When P63mc BeO(0001)A on Pnma LaGaO3(110) is calculated with r2SCAN+rVV10, the interfacial work of separation is 2.60 J m-2, the shortest interfacial contact distance is 1.51 Å and the interface dipole potential is -0.847 eV.
When Pm-3m LaCd(111) on Pbcn BiVO4(010) is calculated with r2SCAN+rVV10 (remark: this method failed a lab check: work of separation), the interfacial work of separation is 1.74 J m-2.